Computed values

crystal, symmetry, case, method, remark, result
Cs2AgMnCl5, Cmc21, -, r2SCAN+U+rVV10, -, ΔEf -1.69 eV atom⁻¹
amorphous 56.1Al2O3-22.8GeO2-14.6SiO2-6.5B2O3 (mol%), -, -, r2SCAN+rVV10, a learned potential made the glass, Cahill–Pohl κ_min at 300 K 1.3 W m⁻¹ K⁻¹; high-temperature limit of the Cahill-Pohl minimum thermal conductivity 1.6 W m⁻¹ K⁻¹; longitudinal sound velocity 7.11 km s⁻¹; transverse sound velocity vt 3.89 km s⁻¹
Fm-3m MgO(100) on P63/mmc CuAlO2(10-10), -, -, r2SCAN+rVV10, -, separation work 0.745 J m-2; shortest nearest-neighbor distance across the interface 2.19 Å; interface dipole Δ -0.198 eV
Rb2KSbF6, R3, -, r²SCAN, -, "per-atom electron population of the occupied Rb(4p) states 6.0; rubidium 4p band centre (filled states only, valence band top at zero) -9.23 eV; per-atom electron population of the occupied K(3p) states 6.0; potassium 3p band centre (filled states only, valence band top at zero) -11.86 eV; per-atom electron population of the occupied Sb(5s) states 1.7; antimony 5s band centre (filled states only, valence band top at zero) -5.49 eV"
YMg5, P4/mmm, -, r²SCAN, -, spin-wave bandwidth 462 meV
Nb2Te4O13, P-1, -, HSE, -, "calculated smallest direct band-gap energy Eg,dir 3.95 eV; calculated band gap with SOC 3.84 eV; calculated min. direct gap (incl. SOC) 3.92 eV"
Ba2Sr3As4, P2_1/c, "oxygen incorporated on the arsenic sublattice (OAs), 4e (0.4, 0.53, 0.68), under optimal growth conditions for forming this defect", r2SCAN+rVV10 with HSE06 band edges, -, defect formation energy at mid-gap 1.82 eV
YMgAlS4, Imma, at 600 kelvin, r²SCAN, -, third-order anharmonic force in classically sampled thermal configurations as a percent of the harmonic force 26; percentage contribution of four-phonon processes to the scattering of heat-carrying phonons 13; tunnelling contribution as a percentage of thermal conductivity 13
Fr3IrF6, Fm-3m, "neutral iridium interstitial (Ir_i), supercell of 30 atoms", RS-DDH, -, calculated HOMO-LUMO energy gap ΔEHL 3.790 eV; net μ_spin per cell 1 μB
AgZn2GaSe4, I-42m, zinc monovacancy (VZn), r2SCAN with HSE06 band edges, -, trap level Et − Ev (+2/0) 0.12 eV; trap depth Ec − Et (+2/0) 1.72 eV; trap level Et − Ev (0/-1) 0.30 eV; trap depth Ec − Et (0/-1) 1.54 eV; trap level Et − Ev (-1/-2) 0.49 eV; trap depth Ec − Et (-1/-2) 1.35 eV
ZnZr2N, R3m, -, vdW-DF2, -, cell volume per atom 17.5 Å³/atom
ordered Zn0.75Hg0.25Se, Cm, -, GGA-PBEsol, -, B0 60 GPa
SnSbAs2, R3m, -, LDA, -, lowest zone-centre optic mode frequency (negative when imaginary) 48.54 cm-1
Na2ZrSe3, C2/m, -, r²SCAN, -, "per-atom electron population of the occupied Zr(4d) states 2.6; per-atom electron population of the occupied Se(4p) states 4.9; selenium 4p band centre (filled states only, valence band top at zero) -1.87 eV"
SrScIr4, F-43m, -, PET-OMat-S (machine-learned potential), -, B0 176 GPa
SrIrIn3, P2_1/m, -, r²SCAN, -, free-carrier plasma frequency 3.87 eV; √⟨v_F²⟩ 5.67 ×10⁵ m/s; ρ0λ product 19.8 ×10⁻¹⁶ Ω m²; minimum plasma energy ħω_p 2.92 eV; largest intraband plasma frequency 4.67 eV; ρλ product along the best axis 14.2 ×10⁻¹⁶ Ω m²
CaPdF5, Immm, -, r²SCAN, -, dNN(Pd–F) 1.94 Å; dNN(Ca–F) 2.18 Å
Pd7InP2Te2, I4/mmm, -, r²SCAN, -, DOS at EF with SOC 0.24 per eV per atom
double perovskite Ca2MgTeO6, -, hole-type charge carriers, r2SCAN+SOC, "The holes are so heavy that they may hop rather than move in bands, which the calculation assumes", absolute Seebeck coefficient S(T = 900 K) at doping level N = 1e+18 cm⁻³ 885 μV/K; absolute Seebeck coefficient S(T = 900 K) at doping level N = 1e+19 cm⁻³ 687 μV/K; absolute Seebeck coefficient S(T = 900 K) at doping level N = 1e+20 cm⁻³ 488 μV/K; absolute Seebeck coefficient S(T = 900 K) at doping level N = 1e+21 cm⁻³ 291 μV/K
diamond-cubic Ge, Fd-3m, bismuth–arsenic complex (BiGe–AsGe), HSE, -, net spin magnetic moment ms at defect charge +2 0 μB; net spin magnetic moment ms at defect charge 0 0 μB
Zr4N3, Cmmm, "biaxial ε∥ = +2.4%, (001) plane", OFR2, -, calculated VBM–CBM gap 0.00 eV
TaB2 (0001)/MnPd (110) junction, -, -, r2SCAN+rVV10, -, separation work 4.45 J m-2; shortest nearest-neighbor distance across the interface 2.67 Å; junction contact potential 0.70 eV
Rh3InSnSe2, R-3m, tin-119 Mössbauer spectra, r²SCAN, -, tin isomer shift referenced to SnO2 or CaSnO3 2.10 mm/s; Mössbauer quadrupole splitting of tin 2.28 mm/s; Vzz at the Sn nucleus -27.5 ×10²¹ V/m²; ηQ(Sn) 0.00
BaCu(CO3)F2, Pbcm, -, r²SCAN, -, E_hull 0.0 meV/atom; atomization energy per atom 5.30 eV atom⁻¹; density ρ 4.98 g cm⁻³